At the r2SCAN+rVV10 level, Na2TlSbSe4 [I-4m2] shows a NN Sb–Se separation of 2.82 Å, a NN Tl–Se separation of 2.85 Å and a NN Na–Se separation of 2.89 Å.

According to r2SCAN+rVV10, La2NiSb4 [P-4m2] has a calculated density of 7.15 g/cm^3 and a bulk modulus of 70.2 GPa.

At the r²SCAN level, CaAu5Al2 [Immm] shows a DOS at E_F with SOC of 0.32 per eV per atom.

According to r²SCAN, Ag3CrO4F [P-43m] has an average self-force constant of Ag of 41 N/m, an average self-force constant of Cr of 892 N/m, an average self-force constant of O of 233 N/m and an average self-force constant of F of 45 N/m.

According to PET-MAD-S 1.6+D3(BJ) (machine-learned potential), C14H8N2 [P21] (at 3 GPa) (remark: without LO-TO splitting) has a highest Γ-point phonon frequency of 3267 1/cm.

According to r²SCAN, V4AlSnC2 [P-6m2] has a plasma frequency ω_p of 3.74 eV, an RMS Fermi velocity of 3.69 ×10⁵ m/s, a λ × ρ_0 of 14.2 ×10⁻¹⁶ Ω m², a lowest free-carrier plasma energy of 1.73 eV, a maximum plasma frequency of 4.41 eV and a ρλ product along the best axis of 10.5 ×10⁻¹⁶ Ω m².

According to r2SCAN+rVV10, Sn2WO5 [P21/c] has a vibrational free energy at 50 K of 60 meV per atom, a vibrational free energy at 100 K of 57 meV per atom, a vibrational free energy at 200 K of 44 meV per atom, a vibrational free energy at 298 K of 22 meV per atom, a vibrational free energy at 600 K of -81 meV per atom and a vibrational free energy at 1000 K of -273 meV per atom.

According to r2SCAN+rVV10 shifted to the HSE06 gap, Rb4Y3USe8 [R-3m] has a refractive index extrapolated to infinite wavelength of 2.39, an ε_inf of 5.73, a refractive index n (λ = 589 nm) of 2.22, a birefringence in the long-wavelength limit of 0.344, a birefringence at 589 nm of 0.022 and an E_onset (direct absorption, α = 1/μm) of 1.10 eV.

According to r²SCAN, PdAu6Sn [P-6m2] has a formation energy of -0.05 eV/atom.

At the r²SCAN level, Sr2FePtO6 [P21/c] shows a NN Fe–O separation of 1.97 Å, a NN Pt–O separation of 1.99 Å and a NN Sr–O separation of 2.54 Å.

At the r²SCAN level, potassium 5-azidotetrazolate [P21/c] shows a hull distance of 384 meV per atom, an E_coh of 4.46 eV/atom and a calculated density of 1.87 g/cm^3.

At the r2SCAN+rVV10 level, a film of titanium(III) oxide (0001) (R-3c) on CuBS2 (103) (I-42d) (remark: this method failed a lab check: work of separation) shows a work of separation per unit area of 1.67 J/m^2.

At the r2SCAN with HSE06 band edges level, interstitial Al in GaAl3N4 [Cm] (in the growth that favours it most) (remark: further charges may be stable) shows a defect formation energy at the valence band maximum (q = -3) of 26.32 eV.

At the HSE06 + SOC level, electrons in Ba6Hf5S16 [I4/mmm] shows a 900 K Seebeck coefficient when doped to 1e+18 carriers per cubic centimeter of -522 uV/K, a 900 K Seebeck coefficient when doped to 1e+19 carriers per cubic centimeter of -326 uV/K and a 900 K Seebeck coefficient when doped to 1e+20 carriers per cubic centimeter of -150 uV/K.

According to r2SCAN+rVV10, Pb2InTe2Br [P21/m] has a magnetic moment per atom of 0.00 Bohr magnetons per atom.

According to r2SCAN+rVV10, Mo4Cr2S4AsSe7 [Cm] (middle pair) (remark: doubtful: the moment doesn't fit the electron count, so bands are partly filled on this k-mesh) has a calculated energy of the lowest unoccupied state relative to the highest occupied state of 0.000 eV.